| compound | symmetry | case | method | remark | result |
|---|---|---|---|---|---|
| AlTcTh | Pnma | - | r2SCAN meta-GGA | - | mean Bader charge (Th) 1.21 e; mean Bader charge (Tc) -2.19 e; mean Bader charge (Al) 0.98 e |
| AuMgZn₂ | Cmcm | - | r2SCAN meta-GGA | - | states at the Fermi level per eV per atom of its element (Au 5d) 0.040; states at the Fermi level per eV per atom of its element (Zn 3d) 0.005 |
| monolayer MoSSe (Se side down) on NiTe2 | - | - | r²SCAN+rVV10 | - | unrelaxed work of separation 0.299 J/m²; spacing 3.543 Å; work function of the contact 4.654 eV; change of vacuum level on adding the sheet 0.679 eV |
| (110)-oriented In₈Sn₃ surface | C2/m | thickness t = 4.3 Å | DFT (PBEsol) | - | work function 4.11 eV |
| CuIrZr | Cmcm | - | r2SCAN meta-GGA | - | elastic constant (C44) 55.4 GPa; elastic constant (C55) 94.6 GPa; elastic constant (C66) 61.6 GPa |
| LaMgPd | Pnma | - | r2SCAN meta-GGA | - | interband ε2 (0.5 eV) 72; interband ε2 (0.75 eV) 55; interband ε2 (1 eV) 39; interband ε2 (1.25 eV) 25; interband ε2 (1.5 eV) 17; interband ε2 (2 eV) 14 |
| Ba₂O₈P₂Pd | C2/m | valence-band holes | r²SCAN + spin-orbit coupling | The holes are so heavy that they may hop rather than move in bands, which the calculation assumes | Seebeck coefficient at 300 K (doping 1e+18 per cm³) 753 μV/K; Seebeck coefficient at 300 K (doping 1e+19 per cm³) 555 μV/K; Seebeck coefficient at 300 K (doping 1e+20 per cm³) 356 μV/K; Seebeck coefficient at 300 K (doping 1e+21 per cm³) 149 μV/K |
| Cu₄La₃Zn₇ | C2/m | neutral La-on-Cu antisite defect (9-fold site), cell size N_atoms = 28 | r2SCAN meta-GGA | - | mean outward shift of the defect site's first shell of neighbours 0.268 Å; largest shift of a host atom 1.039 Å |
| Ca2MgWN4 | Pmn21 | holes | r²SCAN + spin-orbit coupling | - | Seebeck coefficient at 300 K (doping 1e+18 per cm³) 629 μV/K; Seebeck coefficient at 300 K (doping 1e+19 per cm³) 431 μV/K; Seebeck coefficient at 300 K (doping 1e+20 per cm³) 238 μV/K; Seebeck coefficient at 300 K (doping 1e+21 per cm³) 83 μV/K |
| Ga₄MnTi | P4/mmm | - | r2SCAN meta-GGA | - | formation energy -0.22 eV/atom |
| BiGaPd₂Zr₂ | I4̄2d | - | r2SCAN meta-GGA | - | bulk modulus 122 GPa |
| CrP₂V | Pmc2₁ | - | r2SCAN meta-GGA | - | elastic constant (C44) 155 GPa; elastic constant (C55) 140 GPa; elastic constant (C66) 82.2 GPa |
| Al₄Ga₃P₆Sb | R3m | - | PET-MAD-S 1.6 (machine-learned potential) | - | bulk modulus 75 GPa |
| Cu₃NbS₃Se | R3m | electron carriers | r²SCAN + spin-orbit coupling | - | Seebeck coefficient at 300 K (doping 1e+18 per cm³) -619 μV/K; Seebeck coefficient at 300 K (doping 1e+19 per cm³) -421 μV/K; Seebeck coefficient at 300 K (doping 1e+20 per cm³) -229 μV/K; Seebeck coefficient at 300 K (doping 1e+21 per cm³) -78 μV/K |
| Ti4Cu3Al | P4mm | neutral Ti vacancy (site 4 of 4), 32-atom cell, from the pure elements | r2SCAN meta-GGA | - | formation energy 2.79 eV |
| In₃Ni₄Sn₃ | P2/c | superlattice period 2 + 2 | HISS | - | density of states within about 0.4 eV of the Fermi level 0.262 states/eV per atom |
| AlNi₄Th | Cmmm | - | r2SCAN meta-GGA | - | bulk modulus 157 GPa |
| Co₃Hf₂Sc₂ | R3̄m | - | r2SCAN meta-GGA | - | resistivity times mean free path along worst axis 96.2 ×10⁻¹⁶ Ω m² |
| BaF₇Ta | Pa3̄ | temp. 300 K | r2SCAN meta-GGA | - | frequency below which heat is carried in 100 nm grains (50%) 34 cm-1; frequency below which heat is carried in 100 nm grains (90%) 132 cm-1 |
| AlBi₅Ga₅P | P3m1 | - | r2SCAN meta-GGA | - | lowest optical phonon at the zone centre (negative if imaginary) 22.72 cm⁻¹ |
| GePdZr | Pnma | - | r2SCAN meta-GGA | - | shear modulus 82.6 GPa; Young's modulus 212 GPa; Poisson ratio 0.28; density 8.73 g/cm³; hydrostatic bulk modulus 161 GPa; universal anisotropy index 0.18 |
| MgO₈Zn₇ | Cm | - | r2SCAN meta-GGA | signs depend on the cell's orientation | Pockels coefficient (r33) 0.11 pm/V; Pockels coefficient (r23) -0.11 pm/V; Pockels coefficient (r13) 0.02 pm/V; Pockels coefficient (r51) 0.01 pm/V |
| HfO₆Pb₂Zr | P4mm | - | DFT (PBEsol) | without LO-TO splitting | highest zone-center phonon 744 cm-1 |
| F₅NaORb₂Sn | I4mm | - | r²SCAN shifted to the HSE06 gap | - | refractive index at 589 nm (across c) 1.50; refractive index at 589 nm (along c) 1.54 |